r2SCAN predicts that Sc7Cu2Te2 (Imm2) has an occupation n_3d per Sc atom of 1.9, an occupied Sc 3d band center relative to the Fermi level of -1.46 eV, an occupation n_3d per Cu atom of 9.6, an occupied Cu 3d band center relative to the Fermi level of -3.48 eV, an occupation n_5s per Te atom of 1.7 and an occupied Te 5s band center relative to the Fermi level of -12.63 eV.
r2SCAN gives Sc6FeRu5 (Immm) an occupation n_3d per Sc atom of 1.8, an occupied Sc 3d band center relative to the Fermi level of -1.84 eV, an occupation n_3d per Fe atom of 6.6, an occupied Fe 3d band center relative to the Fermi level of -2.52 eV, an occupation n_4d per Ru atom of 7.6 and an occupied Ru 4d band center relative to the Fermi level of -1.76 eV.